Calculated properties

Crystal	Space group	Functional	Result
PaSBr3	C2/m	r²SCAN+rVV10 shifted to the HSE06 gap	zero-frequency electronic refractive index 2.35; electronic part of the relative permittivity (ε_el) 5.53; refractive index at a wavelength of 589 nm 2.59; long-wavelength birefringence 0.333; Δn at 589 nm 0.484; direct optical absorption onset E_onset at 1 μm⁻¹ 2.73 eV
C12H13CsO9	P-1	r²SCAN+rVV10 shifted to the HSE06 gap	zero-frequency electronic refractive index 1.65; electronic part of the relative permittivity (ε_el) 2.72; refractive index at a wavelength of 589 nm 1.67; long-wavelength birefringence 0.050; Δn at 589 nm 0.052; Abbe's number 53